Simulation summary

1. Rh3Co3Mo2 (Pm): r2SCAN ΔHf -0.08 eV atom⁻¹
2. Cu2DyTbO2Se2 (P4mm): r2SCAN ΔHf -2.21 eV atom⁻¹
3. GaIrTi6 (Pm-3): r2SCAN ΔHf -0.47 eV atom⁻¹
4. AlCrPa (C2/m): r2SCAN ΔHf -0.08 eV atom⁻¹